Crystal & Space group & Method & Remark & Result \\
\hline
KDyZnO₃ & Cmcm, orthorhombic & hybrid DFT (HSE06) & - & unit cell volume 395.3 Å³; number of atoms in the cell 24; volume per atom 16.47 Å³ \\
TiVO₄ & Imm2, orthorhombic & PET-OMat-S (machine-learned potential) & - & cell volume V 139.9 Å³; number of atoms in the cell 12; volume per atom 11.66 Å³ \\
Ta₁₁V₂Fe₆Co₇ & R3̄m, rhombohedral & DFT (PBE) & - & cell volume (hexagonal axes) 1087 Å³; number of formula units Z 3; volume per atom 13.93 Å³ \\
BaMgCu & P4/nmm, tetragonal & HISS & - & cell volume 191.7 Å³; number of formula units Z 2 \\
LaAgTe & P4/nmm & HISS & - & unit cell volume (6 atoms) 179.8 Å³ \\
NbVGe₂Sb₂ & P4mm, tetragonal & DFT (r2SCAN) & - & unit-cell volume (6 atoms) 109.2 Å³ \\
MgHfO₃ (magnesium hafnate) & C2/m, monoclinic & DFT (r2SCAN) & - & unit cell volume 250.9 Å³; number of formula units Z 4; volume per atom 12.54 Å³ \\
AgBiO₂ & P4mm, tetragonal & SevenNet-l3i5+D3(BJ) (machine-learned potential) & - & unit cell volume (Z = 1) 60.89 Å³; volume per atom 15.22 Å³ \\
HfZr₂GeO₈ & Amm2, orthorhombic & CHGNet 0.3.0 (machine-learned potential) & - & volume of the unit cell (24 atoms) 276.3 Å³ \\
tetragonal perovskite sodium tantalate & - & DFT (PBEsol) & - & conventional cell volume (Z = 2) 119.3 Å³ \\
Be7C2N2 & P-4m2 & DFT (r2SCAN) & - & cell volume V (11 atoms) 74.80 Å³; volume per atom 6.800 Å³ \\
CoSi (cobalt monosilicide) & Fm3̄m, cubic & DFT (PBEsol) & - & unit cell volume (Z = 4) 98.80 Å³; volume per atom 12.35 Å³ \\
δ-TiCu & - & PET-OMat-S (machine-learned potential) & doubtful: it relaxed to a cell whose proportions differ from the given one's by over 8% & cell volume (Z = 1) 28.81 Å³ \\
SrH2S2 & P-3m1 & rev-vdW-DF2 & - & volume of the unit cell 108.0 Å³; number of atoms in the cell 5 \\
AlBiSe & P21/m & DFT-LDA & - & unit cell volume 169.2 Å³; number of atoms in the cell 6; volume per atom 28.21 Å³ \\
HfPdAgCd & F-43m & hybrid DFT (HSE06) & - & cell volume 290.2 Å³; number of atoms in the cell 16 \\
SrGe₃SiO₉ & P3, trigonal & hybrid DFT (HSE06) & - & unit cell volume 522.1 Å³; number of atoms in the cell 42; volume per atom 12.43 Å³ \\
PbTiSe₃ & P4mm, tetragonal & SevenNet-0 (machine-learned potential) & - & cell volume V 142.0 Å³; number of formula units Z 1 \\
rhombohedral bismuth ferrite & - & SCAN+rVV10 & - & volume of the unit cell (hexagonal axes, Z = 6) 366.3 Å³ \\
NbMoS4 & P-6m2 & GFN1-xTB (tight binding) & - & volume of the conventional unit cell 102.3 Å³; number of formula units Z 1; volume per atom 17.04 Å³ \\
NbPtGa & F-43m & SCAN & - & conventional cell volume (12 atoms) 213.4 Å³ \\
La₃As₂S & Immm, orthorhombic & HISS & - & volume of the unit cell 337.3 Å³; number of atoms in the cell 12 \\
Rh₆Cu₃SnSi₂ & Immm, orthorhombic & optPBE-vdW & - & volume of the conventional unit cell (24 atoms) 328.8 Å³ \\
MgLa₂TiO₆ & C2/m, monoclinic & DFT (r2SCAN) & - & cell volume V (20 atoms) 243.1 Å³ \\